Simulation summary

r2SCAN predicts that Ga4Cu3Ca (space group P4/mmm) has a shear modulus of elasticity of 33.2 GPa, an elastic modulus of 87.9 GPa, a Poisson's ratio σ of 0.32, a density of 6.29 g/cc, a bulk modulus −V(∂P/∂V) of 82.6 GPa and an A^U of 0.62.
r2SCAN+rVV10 predicts that C10H12N4OS (space group P-1) has an average electron effective mass of 4.70 m0.
r2SCAN+rVV10 predicts that ZnCaBaP2 (space group Cmc2_1) has an average on-site harmonic force constant for barium of 70 N/m, an average on-site harmonic force constant for calcium of 97 N/m, an average on-site harmonic force constant for zinc of 77 N/m and an average on-site harmonic force constant for phosphorus of 106 N/m.
r2SCAN+U gives VGdO3 (space group Pc) a calculated E_g (direct) of 0.74 eV.
r2SCAN predicts that SiC (space group P3m1) (temperature: 600 K) has a lattice heat conductivity of 150 W/m-K, a lattice contribution to thermal conductivity in the isotopically pure limit of 160 W/m-K, a polycrystalline lattice thermal conductivity (100 nm grain size) of 64 W/m-K, a thermal diffusivity of the lattice of 45 mm²/s, a constant-volume heat capacity of 3.33 MJ/(m³ K) and a heat-capacity-weighted anharmonic linewidth (% of frequency) of 0.37.
HSE06 gives Si6CSn5 (space group C2) a mean atomic volume of 23.2 Å³ per atom.
r2SCAN+U predicts that inverse spinel Al2NiO4 (space group P4_122) (temperature: 600 K) has a third-order anharmonic force in classically sampled thermal configurations as a percent of the harmonic force of 19, a percent 4-phonon contribution to τ⁻¹ of heat-carrying phonons of 4 and a 100 × κ_C/(κ_P + κ_C) of 7.
r2SCAN predicts that Co2ErB2 (space group I4/mmm) has a density of electronic states at ε_F of 0.30 per eV per atom.
r2SCAN predicts that TiCs2F6 (space group P-3m1) has a highest infrared-active longitudinal optical mode frequency of 647 cm-1.
r2SCAN predicts that Ta16B15 (space group Cmm2) has a mean atomic volume of 11.6 Å³ per atom.
r2SCAN predicts that Ca solute in hcp Co at 450 K has a GB segregation free energy of -1.506 eV, a ΔE_seg (deepest site) of -1.400 eV and a volume change per solute atom of 13.019 Å^3.
r2SCAN predicts that Ag2Ba3Ge4 (space group C2/m) has a 5d-projected local density of states at the Fermi level per eV per barium atom of 0.61, a 4d-projected local density of states at the Fermi level per eV per silver atom of 0.078, a 4s-projected local density of states at the Fermi level per eV per germanium atom of 0.023 and a 4p-projected local density of states at the Fermi level per eV per germanium atom of 0.62.